DFT results

* B19 MoRh: r²SCAN lattice vibrational entropy at 50 K 3.2 J/(mol K), lattice vibrational entropy at 100 K 17.0 J/(mol K), lattice vibrational entropy at 200 K 43.2 J/(mol K), lattice vibrational entropy at 298 K 61.4 J/(mol K), lattice vibrational entropy at 600 K 95.0 J/(mol K), lattice vibrational entropy at 1000 K 120.4 J/(mol K)
* FrY3F10 (Fm-3m): r²SCAN lattice vibrational entropy at 50 K 27 J/(mol K), lattice vibrational entropy at 100 K 97 J/(mol K), lattice vibrational entropy at 200 K 244 J/(mol K), lattice vibrational entropy at 298 K 358 J/(mol K), lattice vibrational entropy at 600 K 587 J/(mol K), lattice vibrational entropy at 1000 K 760 J/(mol K)
* Fe3Pd12Cu (P4/mmm): r²SCAN hull distance 19 meV per atom, cohesive energy (E_coh) 4.33 eV/atom, DOS(EF) 0.70 per eV per atom, unenhanced Sommerfeld coefficient γ 26.6 mJ/(mol K²), mass per unit volume 10.92 g/cm³
* TiAl3, (111) thin film, ~11 Å thick, outermost Al replaced by Pt: PBEsol+DMFT Sommerfeld constant 6.000 mJ/(mol K²)
* V5RhPt4 (P4/mmm): PBEsol+DMFT Sommerfeld constant 25.78 mJ/(mol K²)
* TaIrCo4 (F-43m): PBEsol+DMFT Sommerfeld constant 76.74 mJ/(mol K²)
* Ni2PtGe4 (R-3m): r²SCAN hull distance 27 meV per atom, cohesive energy (E_coh) 4.63 eV/atom, DOS(EF) 0.31 per eV per atom, unenhanced Sommerfeld coefficient γ 5.11 mJ/(mol K²), mass per unit volume 9.37 g/cm³, ΔHf (incl. SOC) -0.262 eV/atom
* Y2PdIn (P4/mmm): r²SCAN hull distance 105 meV per atom, cohesive energy (E_coh) 4.38 eV/atom, DOS(EF) 0.50 per eV per atom, unenhanced Sommerfeld coefficient γ 4.72 mJ/(mol K²), mass per unit volume 6.88 g/cm³
* Pt7Sn (Fm-3m): r²SCAN hull distance 10 meV per atom, cohesive energy (E_coh) 5.56 eV/atom, DOS(EF) 1.17 per eV per atom, unenhanced Sommerfeld coefficient γ 22.08 mJ/(mol K²), mass per unit volume 19.5 g/cm³, ΔHf (incl. SOC) -0.161 eV/atom
* Sc6CN2S3 (C2/m): r²SCAN hull distance 29 meV per atom, cohesive energy (E_coh) 6.13 eV/atom, DOS(EF) 0.29 per eV per atom, unenhanced Sommerfeld coefficient γ 8.3 mJ/(mol K²), mass per unit volume 3.85 g/cm³
* BaMgIn2Al (I-4m2): r²SCAN hull distance 17 meV per atom, cohesive energy (E_coh) 2.84 eV/atom, DOS(EF) 0.32 per eV per atom, unenhanced Sommerfeld coefficient γ 3.80 mJ/(mol K²), mass per unit volume 4.98 g/cm³
* Ag5V12O32 (Cm): r²SCAN+U hull distance 1 meV per atom, DOS(EF) 0.06 per eV per atom, unenhanced Sommerfeld coefficient γ 6.9 mJ/(mol K²), mass per unit volume 4.47 g/cm³